compound	space group	case	method	remark	result	observed
NaFe2(HPO4)(PO4)	P-1	-	r2SCAN+U	-	C11 84.6 GPa; C12 31.9 GPa; C13 25.4 GPa; C22 62.7 GPa; C23 28.5 GPa; C33 52.7 GPa	-
Hf2TiSi2	C2/m	-	HSE06	-	electronic DOS in a window of about ±0.2 eV centered on the Fermi energy 0.424 states/eV per atom	-
L12 TaRh3	Pm-3m	neutral Ta vacancy, Ta-rich	r2SCAN	-	unrelaxed formation energy E_f 4.79 eV; change in total magnetic moment 0.0 μB	-
YFe2Si2B	P4/mmm	-	r2SCAN	-	λ_dip (reflectance) 480 nm; reflectivity at the bottom of the spectral dip 40 %	-
beta′-MoO3	P21/c	manganese on the molybdenum site (MnMo) (4-fold site), 1 in 8	DD-r2SCANH	-	calculated HOMO-LUMO energy gap ΔEHL 2.287 eV; cell spin magnetic moment 1 μB; maximum local spin moment 1.642 μB	-
Hg5SSeTe3	R3m	+0.8% biaxial strain in the (0001) plane	r2SCAN	-	strain energy per atom 0.930 meV atom⁻¹; mean biaxial stress (tension positive) 0.589 GPa	-
Bi2ZnCoO6	R3	-	r2SCAN+U	-	G 52.1 GPa; modulus of elasticity 137 GPa; transverse contraction ratio 0.31; volumetric mass density 8.92 g/cm3; bulk modulus under hydrostatic loading 115 GPa; universal elastic anisotropy index 0.50	-
LaSc2NS2	P-3m1	-	PBEsol	-	volume per atom 16.9 Å^3/atom	-
Sc4ZrRh	P4/mmm	-	r2SCAN	-	average Bader volume per Sc atom 16.6 Å3; average Bader volume per Zr atom 35.2 Å3; average Bader volume per Rh atom 29.4 Å3	-
C13H10ClNO	P-1	-	r2SCAN+rVV10	-	mean Bader charge on carbon atoms 0.13 e; mean Bader charge on hydrogen atoms 0.12 e; mean Bader charge on oxygen atoms -1.24 e; mean Bader charge on nitrogen atoms -1.32 e; mean Bader charge on chlorine atoms -0.25 e	-
CoV2O4	I41/amd	-	r2SCAN+U	-	formation energy per atom -2.21 eV/atom	-
BaLu2O4	Fd-3m	-	r2SCAN	-	one-dimensional r.m.s. amplitude of vibration of barium atoms at 298 K 0.084 Å; one-dimensional r.m.s. amplitude of vibration of lutetium atoms at 298 K 0.073 Å; one-dimensional r.m.s. amplitude of vibration of oxygen atoms at 298 K 0.087 Å	-
La2Rh3As	R-3m	-	r2SCAN	-	real part of the dielectric constant at a wavelength of 633 nm -2.5; dielectric loss factor ε″ at 633 nm wavelength 23	-
BaGeSiS4	P21/m	iron on the germanium site (FeGe)	r2SCAN+rVV10 with HSE06 band edges	-	unpaired-spin count for q = +1 5; unpaired-spin count for q = 0 4; unpaired-spin count for q = -1 3; unpaired-spin count for q = -2 0.00; unpaired-spin count for q = -3 1	-
La6Al2GeS14	P3	holes	HSE06+SOC	-	thermoelectric power at room temperature and a carrier density of 1e+18 cm⁻³ 486 μV/K; thermoelectric power at room temperature and a carrier density of 1e+19 cm⁻³ 293 μV/K; thermoelectric power at room temperature and a carrier density of 1e+20 cm⁻³ 132 μV/K; thermoelectric power at room temperature and a carrier density of 1e+21 cm⁻³ 38 μV/K	-
WFePd4	P4/mmm	-	r2SCAN	metallic, and in good metals electrons carry most of the heat	Pugh's ratio B/G 2.52; vl 4.94 km s⁻¹; shear wave velocity 2.51 km s⁻¹; average sound speed v_avg 2.82 km s⁻¹; Debye temperature θD 343 K; theoretical minimum κL 0.93 W/(m·K)	-
BeSiF6	R-3	-	r2SCAN	-	volume per atom 9.2 Å^3/atom	-
C9H11N3O2	P-1	-	r2SCAN+rVV10	-	electron effective mass 15.00 m₀	-
SrZnC2O6	R-3	+1.5% biaxial strain in the (10-10) plane	r2SCAN+D3(BJ)	-	calculated direct gap Eg,dir 5.414 eV	-
Sc2In4O9	P-3c1	-	r2SCAN	-	formation energy per atom -2.48 eV/atom	-
F-43m CdTe(110) on Fm-3m CdF2(110)	-	-	r2SCAN+rVV10	-	work per unit area to separate the interface into two free surfaces 0.575 J/m²; shortest nearest-neighbor distance across the interface 2.19 Å; interface dipole potential 0.505 eV	-
Pd3Se2	C2/c	-	r2SCAN	elastically unstable	C11 127 GPa; C12 92.0 GPa; C13 111 GPa; C22 165 GPa; C23 87.4 GPa; C33 143 GPa	-
YUBi2	P4/mmm	-	r2SCAN	-	electronic DOS in a window of about ±0.2 eV centered on the Fermi energy 0.522 states/eV per atom; Fermi-surface average of vF 1.683 10⁵ m/s; spin polarisation in the vicinity of the Fermi level 81.50 %; maximum local spin moment 2.718 μB	-
La2Au3SnGe4	P-4m2	-	r2SCAN	-	Sn 5s PDOS per atom integrated over occupied states 1.4; tin 5s band centre (filled states only, Fermi level at zero) -7.83 eV; Sn 5p PDOS per atom integrated over occupied states 2.4; tin 5p band centre (filled states only, Fermi level at zero) -4.54 eV; Ge 4s PDOS per atom integrated over occupied states 1.5; germanium 4s band centre (filled states only, Fermi level at zero) -8.94 eV	-
Ca2Sb2O7	Imma	-	r2SCAN	-	static k value 16.6	-
NaCoRuCl6	C2	-	r2SCAN+U	-	highest phonon frequency ω_max 328 cm⁻¹; highest zone-centre LO frequency 326 cm⁻¹; DOS-weighted average phonon frequency ωav 178 cm⁻¹; ΘD from the first moment of the phonon DOS 342 K; largest frequency gap in the phonon band structure 21 cm⁻¹; zero-point vibrational energy 33.2 meV atom⁻¹	-
LaIrCuIn5	Imm2	-	r2SCAN	-	principal EFG component Vzz at the La site 14.0 ×10²¹ V/m²; asymmetry parameter of the electric field gradient at La 0.04; magnitude of CQ(La) 69.6 MHz; highest-frequency La NQR line 14.9 MHz; principal EFG component Vzz at the Cu site 1.53 ×10²¹ V/m²; asymmetry parameter of the electric field gradient at Cu 0.39	-
Cu2ZnSiTe2S2	C2	-	r2SCAN	-	electron effective mass 0.20 m₀	-
MoO2	Pnma	-	r2SCAN	-	formation energy per atom -2.10 eV/atom	MoO2 (P21/c): formation enthalpy = -588.9 kJ/mol (298 K)
La2NiRh3Sn4	P-4m2	-	r2SCAN	-	calculated Eg^SOC 0.00 eV	-
BaMg2Sb2	P-3m1	p-type conduction	r2SCAN+SOC	The undoped crystal's own electrons and holes change the coefficient by 10 μV/K or more up to 10¹⁸ per cm³ at 900 K, and the second set's often at heavier doping and lower temperature too. Those values hang on the gap, and on giving electrons and holes the same relaxation time. r2SCAN usually makes a gap too narrow. HSE06 gives these bands a gap of 1.14 eV	thermoelectric power at 900 K and a carrier density of 1e+18 cm⁻³ 529 μV/K; thermoelectric power at 900 K and a carrier density of 1e+19 cm⁻³ 405 μV/K; thermoelectric power at 900 K and a carrier density of 1e+20 cm⁻³ 220 μV/K; thermoelectric power at 900 K and a carrier density of 1e+21 cm⁻³ 92 μV/K	-
HgC4N3H5Cl2	P21/m	(001) surface, ending in H over C and 2 H	r2SCAN+rVV10	-	surface energy per unit area 0.14 J/m²	-